Simulation summary

When EuPt4B (space group P6/mmm) is calculated with r²SCAN, the conventional cell volume (Z = 2) is 197.8 Å³.

We ran r²SCAN on K4Te2S (space group P4_2/mcm) and found that its conventional cell volume (Z = 2) is 498.7 Å³ and its volume per atom is 35.62 Å³.

We ran r²SCAN on MgHf3N4 (space group Pm-3m) and found that its conventional cell volume (8 atoms) is 89.44 Å³.

We ran SevenNet-l3i5 (machine-learned potential) on Sn2SiGe3 (space group Cm) and found that its conventional cell volume (12 atoms) is 318.3 Å³ and its volume per atom is 26.53 Å³.

When Ta2Au (space group P4/nmm) is calculated with PET-MAD-S 1.6 (machine-learned potential), the conventional cell volume is 106.1 Å³, the number of formula units Z is 2 and the volume per atom is 17.68 Å³.

We ran GFN1-xTB (tight binding) on TiMoS4 (space group R3m) (remark: doubtful: it relaxed to a cell whose proportions differ from the given one's by over 8%) and found that its conventional cell volume (hexagonal axes) is 314.2 Å³ and its number of formula units Z is 3.

We ran PET-OMat-S (machine-learned potential) on Fe2CoPd (space group P4/mmm) and found that its conventional cell volume (Z = 1) is 50.75 Å³ and its volume per atom is 12.69 Å³.

When BaSrCaLaTe4 (space group P2/m) is calculated with PET-OMAD-S (machine-learned potential), the conventional cell volume (Z = 1) is 280.1 Å³ and the volume per atom is 35.01 Å³.

We ran r²SCAN on Ta5NbN6 (space group P-62m) and found that its conventional cell volume (Z = 1) is 127.3 Å³ and its volume per atom is 10.61 Å³.

We ran r²SCAN on BaSr2LaPd (space group P4/mmm) and found that its conventional cell volume is 223.1 Å³ and its number of formula units Z is 1.

When W5Mn3 (space group I4/mmm) is calculated with MACE-MPA-0 (machine-learned potential), the conventional cell volume is 227.9 Å³ and the number of formula units Z is 2.

We ran r²SCAN on KNbWO6 (space group R3m) and found that its conventional cell volume (hexagonal axes, Z = 3) is 364.2 Å³ and its volume per atom is 13.49 Å³.

We ran PBEsol on IrRhCoAl3 (space group P4mm) and found that its conventional cell volume (6 atoms) is 75.67 Å³ and its volume per atom is 12.61 Å³.

When Ag2ZnSiS4 (space group Pc) is calculated with HISS, the conventional cell volume is 334.8 Å³, the number of formula units Z is 2 and the volume per atom is 20.92 Å³.

We ran MACE-MPA-0 (machine-learned potential) on Mn7FeNi8 (space group Fmmm) (remark: doubtful: it relaxed to a cell whose proportions differ from the given one's by over 8%) and found that its conventional cell volume (Z = 4) is 802.2 Å³.

We ran HSE06 on Ca3Ga3Ge2SbO14 (space group P321) and found that its conventional cell volume is 293.5 Å³ and its number of formula units Z is 1.